We ran r2SCAN+rVV10 on CaBi<sub>2</sub>O(BO<sub>3</sub>)<sub>2</sub> (Pnma) and found that its energy above hull (E<sub>hull</sub>) is 0.0 meV atom⁻¹, its cohesive energy is 5.63 eV/atom, its ρ<sub>calc</sub> is 6.55 g/cc and its spin-orbit-corrected formation energy per atom is -2.240 eV/atom.

We ran r2SCAN+rVV10 on InSCl (P2<sub>1</sub>/c) and found that its energy above hull (E<sub>hull</sub>) is 0.0 meV atom⁻¹, its cohesive energy is 3.43 eV/atom and its ρ<sub>calc</sub> is 4.12 g/cc.

When Rb3NaMn2Br8 (P-3m1) is calculated with r2SCAN+U+rVV10, the energy above hull (E<sub>hull</sub>) is 60 meV atom⁻¹ and the ρ<sub>calc</sub> is 3.50 g/cc.

We ran r2SCAN+rVV10 on CdOsBr6 (C2/m) and found that its energy above hull (E<sub>hull</sub>) is 47 meV atom⁻¹, its cohesive energy is 2.83 eV/atom, its ρ<sub>calc</sub> is 5.64 g/cc and its spin-orbit-corrected formation energy per atom is -0.481 eV/atom.

We ran r2SCAN+rVV10 on C22H26Cd2N8O18 (P-1) and found that its energy above hull (E<sub>hull</sub>) is 262 meV atom⁻¹, its cohesive energy is 4.74 eV/atom and its ρ<sub>calc</sub> is 2.04 g/cc.

We ran r2SCAN meta-GGA on stillwellite-type PrGeBO<sub>5</sub> (P3<sub>1</sub>) (remark: 4f levels left out) and found that its energy above hull (E<sub>hull</sub>) is 0.0 meV atom⁻¹ and its ρ<sub>calc</sub> is 5.28 g/cc.

We ran r2SCAN meta-GGA on RbOsF8 (P4/nmm) and found that its energy above hull (E<sub>hull</sub>) is 0.0 meV atom⁻¹, its cohesive energy is 3.68 eV/atom, its ρ<sub>calc</sub> is 5.01 g/cc and its spin-orbit-corrected formation energy per atom is -2.091 eV/atom.

When ZrCuSiAs-type LaMnAsO (P4/nmm) is calculated with r2SCAN meta-GGA, the energy above hull (E<sub>hull</sub>) is 0.0 meV atom⁻¹, the cohesive energy is 5.42 eV/atom and the ρ<sub>calc</sub> is 6.15 g/cc.

When SrLa<sub>3</sub>Ni<sub>2</sub>O<sub>8</sub> (Amm2) is calculated with r2SCAN+U, the energy above hull (E<sub>hull</sub>) is 0.0 meV atom⁻¹ and the ρ<sub>calc</sub> is 6.73 g/cc.

We ran r2SCAN meta-GGA on Li<sub>3</sub>CaP<sub>2</sub> (Immm) and found that its energy above hull (E<sub>hull</sub>) is 46 meV atom⁻¹, its cohesive energy is 3.19 eV/atom and its ρ<sub>calc</sub> is 1.99 g/cc.

When FePa<sub>2</sub>GeO<sub>8</sub> (Cmmm) is calculated with r2SCAN+U, the energy above hull (E<sub>hull</sub>) is 102 meV atom⁻¹, the ρ<sub>calc</sub> is 7.76 g/cc and the spin-orbit-corrected formation energy per atom is -2.964 eV/atom.

We ran r2SCAN+rVV10 on C6H6MnO6S (Pnma) and found that its energy above hull (E<sub>hull</sub>) is 133 meV atom⁻¹, its cohesive energy is 4.99 eV/atom and its ρ<sub>calc</sub> is 2.00 g/cc.

We ran r2SCAN+rVV10 on Na<sub>2</sub>AmCl<sub>6</sub> (P4<sub>2</sub>/mnm) and found that its energy above hull (E<sub>hull</sub>) is 37 meV atom⁻¹, its cohesive energy is 3.43 eV/atom, its ρ<sub>calc</sub> is 3.39 g/cc and its spin-orbit-corrected formation energy per atom is -2.042 eV/atom.

We ran r2SCAN+rVV10 on Na<sub>2</sub>TlAcBr<sub>6</sub> (R3) and found that its energy above hull (E<sub>hull</sub>) is 81 meV atom⁻¹, its cohesive energy is 3.53 eV/atom, its ρ<sub>calc</sub> is 4.65 g/cc and its spin-orbit-corrected formation energy per atom is -1.774 eV/atom.

We ran r2SCAN+rVV10 on Rb<sub>3</sub>YSb<sub>2</sub>Se<sub>6</sub> (C2/m) and found that its energy above hull (E<sub>hull</sub>) is 27 meV atom⁻¹, its cohesive energy is 3.59 eV/atom, its ρ<sub>calc</sub> is 4.84 g/cc and its spin-orbit-corrected formation energy per atom is -1.194 eV/atom.

We ran r2SCAN+U on cobalt dioxide (CoO<sub>2</sub>) (C2/m) and found that its energy above hull (E<sub>hull</sub>) is 159 meV atom⁻¹ and its ρ<sub>calc</sub> is 4.81 g/cc.